Cl1 Na1 O2 in C2/c, No. 15 by DFT-r2SCAN => hull distance 339 meV per atom, energy of cohesion 2.74 eV atom⁻¹, density 2.55 g/cm^3 [experiment: density 2.5 g/cm³]
Ni6 Zn1 Zr1 in P-6m2, No. 187 by DFT-PBEsol => net magnetic moment μ 0.0 Bohr magnetons per atom
Co1 Mg14 Mn1 O16 in P4/mmm, No. 123 by r²SCAN+U => stiffness coefficient c11 301 GPa, stiffness coefficient c12 101 GPa, stiffness coefficient c13 100 GPa, stiffness coefficient c33 303 GPa, stiffness coefficient c44 144 GPa, stiffness coefficient c66 144 GPa
ordered In₀.₂₅Ga₀.₇₅As₀.₅Sb₀.₅ in Amm2, No. 38 by DFT (LDA) => atomic volume 26 Å³/atom
Ag2 As1 Au1 S4 in I-4, No. 82, free carriers (electrons) by r²SCAN + SOC (remark: The undoped crystal's own electrons and holes change the coefficient by 10 μV/K or more up to 10¹⁸ per cm³ at 600 K and up to 10¹⁹ at 900 K, and the second set's often at heavier doping and lower temperature too. Those values hang on the gap, and on giving electrons and holes the same relaxation time. r2SCAN usually makes a gap too narrow. HSE06 gives these bands a gap of 0.83 eV) => S at carrier concentration 1e+18 cm⁻³ and T = 600 K -131 μV/K, S at carrier concentration 1e+19 cm⁻³ and T = 600 K -123 μV/K, S at carrier concentration 1e+20 cm⁻³ and T = 600 K -57 μV/K
Ga2 Sb2 Sc5 in Cmce, No. 64 by DFT-r2SCAN => ⟨q_Bader⟩(Sc) 1.49 e, ⟨q_Bader⟩(Ga) -1.94 e, ⟨q_Bader⟩(Sb) -1.78 e
Cs1 F5 K2 Pd1 in P4/mbm, No. 127 by r²SCAN shifted to the HSE06 gap => E_onset (direct absorption, α = 1/μm) 5.24 eV, calculated absorption edge offset above Eg 0.57 eV, E_onset (direct absorption, α = 10/μm) 7.34 eV, direct contribution to the absorption coefficient at 589 nm 0.00 per μm, photovoltaic efficiency limit of a 0.5 μm film from direct optical transitions 0.0 %
Ce3 K4 Pa1 S8 in R-3m, No. 166 by r²SCAN+rVV10 => ⟨q_Bader⟩(K) 0.80 e, ⟨q_Bader⟩(Ce) 1.82 e, ⟨q_Bader⟩(Pa) 2.15 e, ⟨q_Bader⟩(S) -1.35 e
Ba1 Rh2 Sn1 in Pmmn, No. 59 by DFT-r2SCAN => Drude plasma energy ħΩ_p 2.99 eV, Fermi-surface rms average of vF 3.66 ×10⁵ m/s, ρ·λ 21.8 ×10⁻¹⁶ Ω m², lowest Drude plasma frequency 1.44 eV, maximum plasma frequency 3.81 eV, resistivity–mean free path product along the best axis 14.7 ×10⁻¹⁶ Ω m²
WSnS2Se2 in P-3m1 by rVV10 => heat of formation -0.3 eV atom⁻¹
amorphous Y₀.₉Si₀.₁O₁.₅₅ deposited on 4H-SiC by DFT-r2SCAN (remark: a learned potential made the glass) => gate dielectric density 4.807 g/cm^3, insulator ε∞ 3.648
La2 Mg1 O1 Sc1 in P4/mmm, No. 123 by DFT-r2SCAN => heat of formation -1.3 eV atom⁻¹
Pd6 Pt2 V1 in Fmmm, No. 69, neutral missing Pd atom (Va_Pd) (next to 8 Pd, 2 Pt and 2 V), 27-site supercell by DFT-r2SCAN => DOS near EF (about ±0.4 eV) 0.943 states/eV per atom
HfIr₃ on a GaN(000-1) substrate by r²SCAN with HSE06 band edges (remark: this method failed its lab check) => n-type barrier height 0.91 eV, p-type barrier height 2.24 eV
ordered Mg₀.₂₅Cd₀.₇₅Te in P-43m, No. 215, missing Te atom (v_Te) by r²SCAN+rVV10 with HSE06 band edges (remark: further charges may be stable) => charge-state transition level (2+/0) referenced to the VBM 0.97 eV, charge-state transition level (2+/0) under the CBM 1.02 eV, charge-state transition level (0/2-) referenced to the VBM 1.77 eV, charge-state transition level (0/2-) under the CBM 0.23 eV
Y2NiAu3 in Pmm2 by DFT-r2SCAN => real part ε1 of the complex permittivity for 633 nm light -6.0, absorptive part ε2 of the complex permittivity for 633 nm light 15
C14 Mo3 V12 in P6₃/mcm, No. 193 by DFT-r2SCAN => atomic volume 10 Å³/atom
Ni6GaAl2 in P-3m1 by DFT-r2SCAN => volume-normalised absorption cross-section of a small spherical particle in water over 400–700 nm 25 μm²/μm³, volume-normalised absorption cross-section of a small spherical particle in water over 700–1350 nm 5.7 μm²/μm³
Co1 Cr2 Ga1 O6 in R3, No. 146 by r²SCAN+U => Pugh ratio (K/G) 1.93, longitudinal wave velocity 8.15 km s⁻¹, speed of sound (transverse waves) 4.51 km s⁻¹, average elastic wave velocity vm 5.03 km s⁻¹, Debye temperature (ΘD) 708 K, amorphous limit of the lattice thermal conductivity 2.1 W m-1 K-1
As2 Ca3 O8 in P2₁/c, No. 14 by BSE on r²SCAN => O K-edge XLD 5.00 Mb, BSE depth of the lowest-energy O K-edge XAS peak below the CBM 2.1 eV
Nb2 O5 in C2/m, No. 12, +1.6% uniaxial deformation along [100], cell otherwise fixed by DFT-r2SCAN => static relative permittivity 54 [experiment: unstrained Nb2 O5 (amorphous): static permittivity 40]
Y7Rh2S2 in Imm2 by DFT-r2SCAN => reflectivity (450 nm) 35 %, reflectivity (550 nm) 39 %, reflectivity (633 nm) 47 %, reflectivity (650 nm) 48 %
Cs2 Pa1 Rb1 Se4 in P2/m, No. 10 by r²SCAN+rVV10 => stiffness coefficient c44 19.1 GPa, stiffness coefficient c55 9.7 GPa, stiffness coefficient c66 15.2 GPa, stiffness coefficient c15 1.1 GPa, stiffness coefficient c25 6.1 GPa, stiffness coefficient c35 -1.6 GPa
CaAgSeI in R-3m by r²SCAN-L => calculated lowest direct bandgap 1.869 eV
Nb1 Ti3 Zn1 in C2/m, No. 12 by DFT-r2SCAN => logarithmic volume derivative of the magnetic moment 3.91, bulk modulus under hydrostatic loading 108 GPa
Be2 Cl6 Cs1 Ga1 in C2/c, No. 15 by r²SCAN+rVV10 => cesium 5p occupation number per atom 6.0, occupied Cs 5p band centre relative to the VBM -6.40 eV, gallium 4s occupation number per atom 1.9, occupied Ga 4s band centre relative to the VBM -1.92 eV, gallium 4p occupation number per atom 0.7, chlorine 3p occupation number per atom 5.4
C3H10ClNO3 in P212121 by r²SCAN+rVV10 => average Bader volume of C 7.4 Å3, average Bader volume of H 4.0 Å3, average Bader volume of O 18.7 Å3, average Bader volume of N 12.6 Å3, average Bader volume of Cl 33.6 Å3
Au4 Ca2 Mg1 Sn3 in P-4m2, No. 115 by DFT-r2SCAN => absolute value of the nuclear quadrupole coupling constant of magnesium 1.01 MHz, highest ν_NQR(Mg) 0.304 MHz
Cr5 S8 Sr1 in Cm, No. 8 by DFT-r2SCAN => chromium 3d occupation number per atom 4.7, chromium 3d band centre (filled states only, Fermi level at zero) -3.23 eV, sulfur 3p occupation number per atom 4.8, sulfur 3p band centre (filled states only, Fermi level at zero) -4.28 eV
SrMg2N2 in P-3m1, (10-11) surface, ending in Mg over N by DFT-r2SCAN => offset of the empty surface band minimum below the bulk CBM 0.90 eV, mean in-plane tensile surface stress 1.8 N/m
Fe1 O8 Rh3 Zn2 in R-3m, No. 166 by r²SCAN+U => maximum integrated spin magnetization within an atomic sphere 4.00 Bohr magnetons
Ag2 Co1 Cr2 S6 in C2/m, No. 12 by DFT-r2SCAN => logarithmic volume derivative of the magnetic moment 0.42, bulk modulus under hydrostatic loading 55.1 GPa